1. tetragonal USbTe in P4/nmm, tetragonal: LDA cell volume V 155.3 Å³, number of atoms in the cell 6
2. orthorhombic La$_{4}$Rh$_{2}$Ir in Fdd2, orthorhombic: r2SCAN unit cell volume (Z = 8) 1601 Å³
3. tetragonal MnPd$_{5}$Ga in P4/mmm, tetragonal: r2SCAN cell volume V (Z = 1) 108.9 Å³, volume per atom 15.55 Å³
4. tetragonal ScBiTe in P4/nmm, tetragonal: PET-OMAD-S (machine-learned potential) volume of the unit cell 158.2 Å³, number of atoms in the cell 6
5. rhombohedral GeGaSbTe$_{4}$ in R3m, rhombohedral: rev-vdW-DF2 volume of the unit cell (hexagonal axes) 608.5 Å³, number of formula units Z 3, volume per atom 28.98 Å³
6. orthorhombic CuVO$_{3}$ in Cmcm, orthorhombic: PBEsol unit cell volume 273.3 Å³, number of formula units Z 4
7. ZrGeO4 in Cmmm: rigid-ion Morse (force field) cell volume V (12 atoms) 132.7 Å³
8. tetragonal PtGa$_{2}$Te$_{4}$ in I4/m, tetragonal: HSE06+D3 unit cell volume 375.2 Å³, number of formula units Z 2
9. rhombohedral BaSrLa$_{2}$CoTe$_{2}$O$_{12}$ in R3, rhombohedral: HSE06 unit cell volume (hexagonal axes, Z = 3) 767.0 Å³
10. monoclinic Na$_{2}$TlInI$_{4}$ in P2/m, monoclinic: LDA unit cell volume (Z = 1) 280.8 Å³
11. cubic Fr$_{2}$PdF$_{6}$ in Fm-3m, cubic: SCAN+rVV10 cell volume 738.1 Å³, number of formula units Z 4
12. monoclinic InScGe$_{2}$O$_{7}$ in C2, monoclinic: MACE-MPA-0+D3(BJ) (machine-learned potential) unit-cell volume 284.8 Å³, number of atoms in the cell 22, volume per atom 12.95 Å³
13. CaScNH2 in P-6m2: rev-vdW-DF2 cell volume (Z = 1) 92.66 Å³
14. NaLiIr2O4 in P2/m: PBE volume of the conventional unit cell 87.56 Å³, number of formula units Z 1
15. tetragonal WMo$_{5}$ in P4/mmm, tetragonal: PET-OMAD-S (machine-learned potential) conventional cell volume (6 atoms) 92.35 Å³
16. trigonal KCu$_{3}$O$_{2}$ in P-3m1, trigonal: HSE06 unit cell volume (6 atoms) 118.9 Å³